Q: What does PBEsol give for the iridium nickel phosphide IrNiP in P4/nmm, no. 129?
A: The density of states within about 0.2 eV of the Fermi energy is 0.105 states/eV per atom, the GH is 84.29 GPa, the aggregate Young's modulus Y (VRH) is 229.1 GPa, the c11 is 350.2 GPa, the c12 is 208.9 GPa and the c13 is 217.2 GPa.

Q: What does r2SCAN+rVV10 give for amorphous As5Ge46Sb19Te30 (remark: a learned potential made the glass; this method failed its lab check; its conductivities tend to be low)?
A: The kAF (T = 600 K) is 0.173 W/(m·K).

Task: estimate the HSE06 + SOC result for SrZnAsF in P4/nmm, no. 129.
Answer: Sa (undoped, 900 K) -246 μV/K and Seebeck coefficient Sc of the undoped material at 900 K -835 μV/K

Task: estimate the r2SCAN+rVV10 result for La2Hf2O5Te2 in I4/mmm, no. 139.
Answer: exfoliation energy per unit area 25.3 meV/Å², energy per atom required to isolate a layer from the bulk 38 meV atom⁻¹, ionisation energy of the monolayer 5.86 eV and depth of the monolayer conduction band minimum below the vacuum level 3.91 eV

Task: estimate the r²SCAN result for the indium rhodium titanium oxide InRhTiO5 in Cc, no. 9.
Answer: enthalpy of formation -2.0 eV per atom

Task: estimate the r²SCAN result for chalcopyrite ZnSnP2 in I-42d, no. 122 (absolute temperature 600 K).
Answer: third-order force as a percentage of the second-order force for classical thermal displacements 24, percentage contribution of four-phonon processes to the scattering of heat-carrying phonons 27 and percentage contribution of tunneling to thermal conductivity 1

Q: What does r2SCAN + SOC give for p-type transport in bismuth tin telluride Bi2Sn2Te5 in P-3m1, no. 164 (remark: The undoped crystal's own electrons and holes change the coefficient by 10 μV/K or more up to 10¹⁹ per cm³ at 300 K, up to 10²⁰ at 600 K and up to 10²⁰ at 900 K, and the second set's often at heavier doping and lower temperature too. Those values hang on the overlap, and on giving electrons and holes the same relaxation time. r2SCAN can close a real gap. HSE06 gives these bands no gap)?
A: The thermopower at 600 K for a doping level of 1e+18 cm⁻³ is 116 μV/K, the thermopower at 600 K for a doping level of 1e+19 cm⁻³ is 126 μV/K, the thermopower at 600 K for a doping level of 1e+20 cm⁻³ is 165 μV/K and the thermopower at 600 K for a doping level of 1e+21 cm⁻³ is 73 μV/K.

Task: estimate the HSE06 result for the strontium iridium bismuth oxide Sr2IrBiO6 in P-1, no. 2 (remark: not the ground state; doubtful).
Answer: enthalpy of formation -1.7 eV per atom

Q: What does HSE12s give for HfPtCu2 intermetallic in P4/mmm, no. 123 (remark: without LO-TO splitting)?
A: The top zone-centre optical mode is 173 cm-1.

Task: estimate the PET-OMat-S (machine-learned potential) result for Na2Al2SeS3 in P1, no. 1.
Answer: average volume per atom 24 A^3/atom

Q: What does r2SCAN+rVV10 give for amorphous Hf0.88Zr0.12O2 (remark: a learned potential made the glass)?
A: The harmonic vibrational heat capacity per unit mass at 100 K is 0.118 kJ/(kg K), the harmonic vibrational heat capacity per unit mass at 150 K is 0.177 kJ/(kg K), the harmonic vibrational heat capacity per unit mass at 200 K is 0.224 kJ/(kg K), the harmonic vibrational heat capacity per unit mass at 250 K is 0.258 kJ/(kg K), the harmonic vibrational heat capacity per unit mass at room temperature is 0.284 kJ/(kg K) and the harmonic vibrational heat capacity per unit mass at 400 K is 0.316 kJ/(kg K).

Q: What does r2SCAN+U give for the aluminum vanadium oxide Al4V2O9 in P-3c1, no. 165?
A: The bulk modulus B is 245 GPa.

Task: estimate the PBEsol+DMFT result for MnFe2PdNi2 intermetallic in Pmmm, no. 47 (4.5 GPa).
Answer: largest screened d-shell local moment in the paramagnetic phase 2.984 μ_B and largest instantaneous d-shell moment m_inst 3.296 μ_B

Task: estimate the r2SCAN shifted to the HSE06 gap result for KZn2(BO3)Br2 in R32, no. 155.
Answer: ordinary index no at 589 nm (E ⊥ c) 1.61 and n (E ∥ c, λ = 589 nm) 1.66

Task: estimate the r²SCAN result for BaPtPd2Ga4 in R-3m.
Answer: a-axis lattice constant 4.301 angstrom and unit-cell parameter c 29.48 angstrom

Q: What does r2SCAN+rVV10 give for amorphous SiAlOxNy (Si:Al = 63:37, O:N = 63:37) (remark: a learned potential made the glass)?
A: The harmonic vibrational heat capacity per unit mass at 100 K is 0.209 kJ/(kg K), the harmonic vibrational heat capacity per unit mass at 150 K is 0.369 kJ/(kg K), the harmonic vibrational heat capacity per unit mass at 200 K is 0.512 kJ/(kg K), the harmonic vibrational heat capacity per unit mass at 250 K is 0.633 kJ/(kg K), the harmonic vibrational heat capacity per unit mass at room temperature is 0.734 kJ/(kg K) and the harmonic vibrational heat capacity per unit mass at 400 K is 0.883 kJ/(kg K).

Task: estimate the r2SCAN+rVV10 result for RbTlGeSe3 in C2/m, no. 12.
Answer: computed direct band gap with SOC 1.77 eV

Q: What does r2SCAN+rVV10 give for 119Sn Mössbauer spectroscopy of yttrium tin antimonide Y4SnSb2 in I-42d, no. 122?
A: The isomer shift at Sn nuclei (CaSnO3 or SnO2 standard) is 1.80 mm/s, the nuclear quadrupole splitting of Sn is -0.49 mm/s, the EFG Vzz (Sn) is 5.86 ×10²¹ V/m² and the ηQ(Sn) is 0.00.

Q: What does r²SCAN give for chalcopyrite CuBSe2?
A: The orientationally averaged static dielectric constant ε(0) is 9.9, the average polar phonon energy is 49 meV and the average phonon energy ⟨ħω⟩ is 32 meV.

Q: What does r2SCAN+U give for the radium iron tungsten oxide Ra2FeWO6 in I4/mmm, no. 139?
A: The ab-plane hole mass is 3.4 m_0.

Task: estimate the r2SCAN with HSE06 band edges result for P on S's site in 4H-ZnS in P63mc (site 2a at 0 0 0.19, in the growth that favours it most).
Answer: E_f(q = +3, EF = E_VBM) 1.42 eV, E_f(q = +2, EF = E_VBM) 0.99 eV, E_f(q = +1, EF = E_VBM) 1.10 eV, E_f(q = 0, EF = E_VBM) 1.34 eV and E_f(q = -1, EF = E_VBM) 2.31 eV

Task: estimate the HSE06 + SOC result for holes in Y3GaC in Pm-3m.
Answer: maximum PF/τ at room temperature 6.8 ×10¹⁰ W/(m K² s), maximum PF/τ at 600 K 22 ×10¹⁰ W/(m K² s) and maximum PF/τ at 900 K 33 ×10¹⁰ W/(m K² s)

Q: What does r²SCAN give for Ga4AsP3 in P-43m, no. 215?
A: The slope of the VB edge energy vs. temperature at room temperature in a fixed cell is 0.13 meV/K, the zero-point renormalization of the valence band maximum at fixed lattice parameters is 28 meV and the VB edge energy shift ΔEv at room temperature excluding lattice expansion is 53 meV.

Task: estimate the HSE06 result for spinel ZnIn2O4 in Fd-3m, no. 227.
Answer: magnetic moment 0.0 μ_B/atom